| compound | symmetry | theory | remark | result |
|---|---|---|---|---|
| Ti2WP2 (titanium tungsten phosphide) | #127 | r²SCAN | - | unit-cell volume 140.8 Å³; number of formula units Z 2 |
| monoclinic NbTe2 | - | HSE06+D3(BJ) | - | unit-cell volume (18 atoms) 428.8 Å³; volume per atom 23.82 Å³ |
| GaN (gallium nitride) | #187 | optB88-vdW | - | unit cell volume (Z = 2) 55.25 Å³ |
| MgPtAgGa intermetallic | #216 | rev-vdW-DF2 | - | volume of the unit cell (Z = 4) 260.1 Å³ |
| RbKV2Br8 (rubidium potassium vanadium bromide) | #148 | r2SCAN+U+rVV10 | - | volume of the conventional unit cell (hexagonal axes, 36 atoms) 1250 Å³; volume per atom 34.73 Å³ |
| Au6Sb3Te2Se | #8 | GGA-PBEsol | - | cell volume V (24 atoms) 543.0 Å³ |
| ordered OsGe0.25Sn0.75 | #146 | GGA-PBE | - | unit cell volume (hexagonal axes) 419.7 Å³; number of atoms in the cell 24; volume per atom 17.49 Å³ |
| ZrSnS4 | C2/m | rev-vdW-DF2 | - | unit cell volume (12 atoms) 275.2 Å³ |
| Ag3Au intermetallic | #164 | LDA | - | unit-cell volume 64.60 Å³; number of atoms in the cell 4; volume per atom 16.15 Å³ |
| NbMnNi | Imma | r²SCAN | - | cell volume V (12 atoms) 164.0 Å³ |
| SrFeCoGe2 (strontium iron cobalt germanide) | #119 | r²SCAN | - | cell volume V (Z = 2) 183.5 Å³; volume per atom 18.35 Å³ |
| Sr3Sc4O9 (strontium scandium oxide) | #166 | SevenNet-0 (machine-learned potential) | - | volume of the conventional unit cell (hexagonal axes) 679.4 Å³; number of formula units Z 3 |
| L21 Ni2MnIn | - | revTPSS | - | unit cell volume 211.5 Å³; number of atoms in the cell 16; volume per atom 13.22 Å³ |
| Pd3PbBiS2 (palladium lead bismuth sulfide) | #166 | r²SCAN | - | cell volume (hexagonal axes, 21 atoms) 444.6 Å³; volume per atom 21.17 Å³ |
| Re4S4Te3Se | #160 | HSE | - | conventional cell volume (hexagonal axes) 738.5 Å³; number of formula units Z 3 |
| Li4ScMgBi3 | C2221 | r2SCAN+rVV10 | - | unit cell volume (Z = 4) 916.9 Å³ |
| SnSi7 (tin silicide) | #8 | GFN1-xTB (tight binding) | - | cell volume V 368.0 Å³; number of formula units Z 2 |
| LaY2In3Se6 (lanthanum yttrium indium selenide) | #15 | r²SCAN | - | unit cell volume 1428 Å³; number of formula units Z 4 |
| WSi2N4 | #11 | r²SCAN | - | unit cell volume 147.3 Å³; number of formula units Z 2 |
| SrHfSe3 (strontium hafnium selenide) | #63 | r²SCAN | - | unit cell volume (Z = 8) 1074 Å³ |
| ThAuSn intermetallic | #44 | r²SCAN | - | unit cell volume (Z = 4) 300.5 Å³ |
| CaMgCu4 intermetallic | #216 | r²SCAN | - | volume of the conventional unit cell (24 atoms) 371.0 Å³; volume per atom 15.46 Å³ |
| Mn2Fe3Ni3 intermetallic | #99 | GGA-PBEsol | doubtful: the cells may be in different spin or electronic states, so their differences needn't come from the stated change | unit cell volume (Z = 1) 85.00 Å³ |
| NbWS4 | Pmma | r2SCAN+rVV10 | - | unit-cell volume (Z = 2) 226.4 Å³ |
| CuAgZnSiSTe3 | #1 | GGA-PBEsol | - | volume of the unit cell 200.2 Å³; number of atoms in the cell 8 |
| (H3O)BePO4 | #33 | r²SCAN | - | cell volume V 347.2 Å³; number of atoms in the cell 40 |
| cubic Ag2O | - | GGA-PBEsol | - | unit cell volume 104.9 Å³; number of atoms in the cell 6 |
| KHBPO5 | #9 | r²SCAN | - | volume of the unit cell (36 atoms) 441.4 Å³ |
| Hg4Cd3Se2Te5 | #160 | PET-OMAD-S (machine-learned potential) | - | unit-cell volume (hexagonal axes, Z = 3) 1374 Å³ |
| Nb5Ag3 intermetallic | #35 | PET-MAD-S 1.6 (machine-learned potential) | - | cell volume V 285.0 Å³; number of formula units Z 2; volume per atom 17.81 Å³ |
| MoH2 | P63mc | r²SCAN | - | volume of the conventional unit cell (6 atoms) 41.52 Å³ |
| NbW intermetallic | #65 | GGA-PBEsol | - | volume of the unit cell 65.57 Å³; number of formula units Z 2; volume per atom 16.39 Å³ |